orthorhombic lanthanum scandium oxide by DFT-PBEsol => cell volume V (20 atoms) 262.1 Å³, volume per atom 13.11 Å³
Pd4LiAg2 (space group No. 71) by DFT-HSE06 => unit-cell volume (Z = 2) 216.5 Å³
Nb3CoAl3Ge2 (space group P-62m) by HSE12 => unit cell volume 134.0 Å³, number of atoms in the cell 9
K2Sn2O3 (space group I213) by DFT-HSE06 => conventional cell volume (28 atoms) 596.4 Å³
Sn6H16O4P2 (space group No. 2) by rVV10 => cell volume V (Z = 1) 420.1 Å³
Th2TiN4 (space group Cmce) by DFT-r2SCAN => cell volume V 389.2 Å³, number of atoms in the cell 28
KAgSe (space group No. 129) by DFT-r2SCAN => cell volume V 156.2 Å³, number of atoms in the cell 6, volume per atom 26.03 Å³
Mn3Cu2Be11 (space group No. 221) by DFT-r2SCAN => volume of the conventional unit cell 149.8 Å³, number of atoms in the cell 16